First-principles data

Calculations on CaSn2F6 [C2/c] (at T = 300 K) with r²SCAN yield a lattice thermal conductivity (a) of 1.4 W/(m K), a lattice thermal conductivity (b) of 1.2 W/(m K) and a lattice thermal conductivity (c) of 1.4 W/(m K).

Calculations on CaIn2SnO6 [R3] (at T = 600 K) with r²SCAN yield a lattice thermal conductivity (a) of 5.0 W/(m K), a lattice thermal conductivity (b) of 5.0 W/(m K) and a lattice thermal conductivity (c) of 4.6 W/(m K).

With r²SCAN, we obtain for β-FeP4 [C2/c] (at T = 600 K) a lattice thermal conductivity of 22 W/(m K), an isotopically pure lattice thermal conductivity of 22 W/(m K), a lattice thermal conductivity in 100 nm grains of 14 W/(m K), a lattice thermal diffusivity of 8.1 mm²/s, an isochoric heat capacity of 2.69 MJ/(m³ K) and a heat capacity weighted anharmonic linewidth percent of frequency of 0.45.

With r²SCAN, we obtain for PtGeTe [P2_13] (at T = 600 K) a lattice thermal conductivity of 7.1 W/(m K), an isotopically pure lattice thermal conductivity of 7.1 W/(m K), a lattice thermal conductivity in 100 nm grains of 4.3 W/(m K), a lattice thermal diffusivity of 3.6 mm²/s, an isochoric heat capacity of 1.97 MJ/(m³ K) and a heat capacity weighted anharmonic linewidth percent of frequency of 0.78.

Calculations on LiBaBi [P63/mmc] (at 300 K) with r2SCAN+rVV10 yield a lattice thermal conductivity of 3.2 W/(m K), an isotopically pure lattice thermal conductivity of 3.2 W/(m K), a lattice thermal conductivity in 100 nm grains of 2.3 W/(m K), a lattice thermal diffusivity of 2.7 mm²/s, an isochoric heat capacity of 1.19 MJ/(m³ K) and a heat capacity weighted anharmonic linewidth percent of frequency of 0.90.

With r²SCAN, we obtain for Ac3O4I [P4/mmm] (at T = 300 K) a lattice thermal conductivity of 4.0 W/(m K), an isotopically pure lattice thermal conductivity of 4.0 W/(m K), a lattice thermal conductivity in 100 nm grains of 3.0 W/(m K), a lattice thermal diffusivity of 2.5 mm²/s, an isochoric heat capacity of 1.58 MJ/(m³ K) and a heat capacity weighted anharmonic linewidth percent of frequency of 2.1.

With r2SCAN+rVV10, we obtain for Mg2TeS [R3m] (at T = 600 K) a lattice thermal conductivity of 4.9 W/(m K), an isotopically pure lattice thermal conductivity of 5.0 W/(m K), a lattice thermal conductivity in 100 nm grains of 3.6 W/(m K), a lattice thermal diffusivity of 3.4 mm²/s, an isochoric heat capacity of 1.47 MJ/(m³ K) and a heat capacity weighted anharmonic linewidth percent of frequency of 2.6.

With r2SCAN+rVV10, we obtain for Sr3CaTe4 [Cmmm] (at 600 K) a lattice thermal conductivity (a) of 3.4 W/(m K), a lattice thermal conductivity (b) of 3.1 W/(m K) and a lattice thermal conductivity (c) of 3.6 W/(m K).

Calculations on CuNiFeF6 [P42nm] (at 300 K) with r2SCAN+U yield a lattice thermal conductivity (a) of 3.8 W/(m K), a lattice thermal conductivity (b) of 3.8 W/(m K) and a lattice thermal conductivity (c) of 3.3 W/(m K).

With r2SCAN+rVV10, we obtain for Tl2Nb3Br9 [C2/m] (at T = 600 K) a lattice thermal conductivity (a) of 0.29 W/(m K), a lattice thermal conductivity (b) of 0.22 W/(m K) and a lattice thermal conductivity (c) of 0.26 W/(m K).

Calculations on La3WO6Cl3 [P6_3/m] (at T = 300 K) with r²SCAN yield a lattice thermal conductivity (a) of 2.3 W/(m K), a lattice thermal conductivity (b) of 2.3 W/(m K) and a lattice thermal conductivity (c) of 5.1 W/(m K).

With r²SCAN, we obtain for PdSO4 [P4_2/m] (at T = 300 K) a lattice thermal conductivity (a) of 14 W/(m K), a lattice thermal conductivity (b) of 14 W/(m K) and a lattice thermal conductivity (c) of 16 W/(m K).

With r2SCAN+rVV10, we obtain for ZnSnAs2 [P-4m2] (at T = 600 K) a lattice thermal conductivity (a) of 9.8 W/(m K), a lattice thermal conductivity (b) of 9.8 W/(m K) and a lattice thermal conductivity (c) of 8.4 W/(m K).

Calculations on AuAlTe [C2/m] (at T = 300 K) with r2SCAN+rVV10 (remark: metallic, and in good metals electrons carry most of the heat; the lattice part leaves out scattering by electrons, so may be too high) yield a lattice thermal conductivity (a) of 5.5 W/(m K), a lattice thermal conductivity (b) of 6.3 W/(m K) and a lattice thermal conductivity (c) of 2.7 W/(m K).

With r²SCAN, we obtain for LiBeBO3 [P-1] (at T = 300 K) a lattice thermal conductivity (a) of 26 W/(m K), a lattice thermal conductivity (b) of 26 W/(m K) and a lattice thermal conductivity (c) of 12 W/(m K).

Calculations on CdBeTe2 [I-42d] (at T = 600 K) with r2SCAN+rVV10 yield a lattice thermal conductivity (a) of 3.0 W/(m K), a lattice thermal conductivity (b) of 3.0 W/(m K) and a lattice thermal conductivity (c) of 2.6 W/(m K).

Calculations on BiAlO3 [Pcca] (at 300 K) with r²SCAN yield a lattice thermal conductivity of 4.4 W/(m K), an isotopically pure lattice thermal conductivity of 4.4 W/(m K), a lattice thermal conductivity in 100 nm grains of 3.3 W/(m K), a lattice thermal diffusivity of 1.9 mm²/s, an isochoric heat capacity of 2.32 MJ/(m³ K) and a heat capacity weighted anharmonic linewidth percent of frequency of 2.1.

Calculations on BPS4 [I222] (at T = 300 K) with r2SCAN+rVV10 yield a lattice thermal conductivity of 12 W/(m K), an isotopically pure lattice thermal conductivity of 12 W/(m K), a lattice thermal conductivity in 100 nm grains of 8.2 W/(m K), a lattice thermal diffusivity of 8.0 mm²/s, an isochoric heat capacity of 1.47 MJ/(m³ K) and a heat capacity weighted anharmonic linewidth percent of frequency of 1.7.

With r²SCAN, we obtain for PbAlIO6 [P312] (at T = 300 K) a lattice thermal conductivity (a) of 6.5 W/(m K), a lattice thermal conductivity (b) of 6.5 W/(m K) and a lattice thermal conductivity (c) of 3.1 W/(m K).

Calculations on BaSn2S5 [Pccn] (at T = 300 K) with r2SCAN+rVV10 yield a lattice thermal conductivity of 1.7 W/(m K), an isotopically pure lattice thermal conductivity of 1.7 W/(m K), a lattice thermal conductivity in 100 nm grains of 1.2 W/(m K), a lattice thermal diffusivity of 1.1 mm²/s, an isochoric heat capacity of 1.50 MJ/(m³ K) and a heat capacity weighted anharmonic linewidth percent of frequency of 2.3.

With r²SCAN, we obtain for RbGdW2O8 [C2/c] (at T = 300 K) a lattice thermal conductivity of 2.9 W/(m K), an isotopically pure lattice thermal conductivity of 2.9 W/(m K), a lattice thermal conductivity in 100 nm grains of 2.3 W/(m K), a lattice thermal diffusivity of 1.2 mm²/s, an isochoric heat capacity of 2.32 MJ/(m³ K) and a heat capacity weighted anharmonic linewidth percent of frequency of 1.7.

Calculations on Bi2FeAlO6 [R3] (at T = 300 K) with r2SCAN+U yield a lattice thermal conductivity of 3.4 W/(m K), an isotopically pure lattice thermal conductivity of 3.4 W/(m K), a lattice thermal conductivity in 100 nm grains of 2.3 W/(m K), a lattice thermal diffusivity of 1.2 mm²/s, an isochoric heat capacity of 2.77 MJ/(m³ K) and a heat capacity weighted anharmonic linewidth percent of frequency of 4.2.

Calculations on TiV3O8 [P1] (at T = 600 K) with r2SCAN+U yield a lattice thermal conductivity (a) of 4.7 W/(m K), a lattice thermal conductivity (b) of 3.7 W/(m K) and a lattice thermal conductivity (c) of 3.9 W/(m K).

Calculations on InAlO3 [P6_3/mmc] (at T = 300 K) with r²SCAN yield a lattice thermal conductivity (a) of 30 W/(m K), a lattice thermal conductivity (b) of 30 W/(m K) and a lattice thermal conductivity (c) of 26 W/(m K).

With r²SCAN, we obtain for SnGe2Si [I-42d] (at T = 300 K) a lattice thermal conductivity (a) of 30 W/(m K), a lattice thermal conductivity (b) of 30 W/(m K) and a lattice thermal conductivity (c) of 26 W/(m K).

Calculations on Ca4Se3S [P2/c] (at T = 600 K) with r2SCAN+rVV10 yield a lattice thermal conductivity (a) of 4.5 W/(m K), a lattice thermal conductivity (b) of 4.4 W/(m K) and a lattice thermal conductivity (c) of 4.7 W/(m K).

Calculations on Mg3CdO4 [Pmmm] (at T = 600 K) with r²SCAN yield a lattice thermal conductivity (a) of 5.4 W/(m K), a lattice thermal conductivity (b) of 3.8 W/(m K) and a lattice thermal conductivity (c) of 3.1 W/(m K).

Calculations on Zn2GeSiN4 [P2_1] (at T = 300 K) with r²SCAN yield a lattice thermal conductivity of 48 W/(m K), an isotopically pure lattice thermal conductivity of 50 W/(m K), a lattice thermal conductivity in 100 nm grains of 11 W/(m K), a lattice thermal diffusivity of 19 mm²/s, an isochoric heat capacity of 2.57 MJ/(m³ K) and a heat capacity weighted anharmonic linewidth percent of frequency of 0.66.

Calculations on Sc2TiVO6 [R3] (at T = 600 K) with r2SCAN+U yield a lattice thermal conductivity (a) of 5.7 W/(m K), a lattice thermal conductivity (b) of 5.7 W/(m K) and a lattice thermal conductivity (c) of 5.7 W/(m K).

With r2SCAN+rVV10, we obtain for Tl2TeS3 [Pnma] (at T = 300 K) a lattice thermal conductivity (a) of 0.57 W/(m K), a lattice thermal conductivity (b) of 0.57 W/(m K) and a lattice thermal conductivity (c) of 0.67 W/(m K).

With r²SCAN, we obtain for Au3ScO6 [P-1] (at 300 K) a lattice thermal conductivity (a) of 8.1 W/(m K), a lattice thermal conductivity (b) of 12 W/(m K) and a lattice thermal conductivity (c) of 10 W/(m K).

With r²SCAN, we obtain for BaTa2O6 [Pbam] (at T = 300 K) a lattice thermal conductivity (a) of 2.6 W/(m K), a lattice thermal conductivity (b) of 2.5 W/(m K) and a lattice thermal conductivity (c) of 8.7 W/(m K).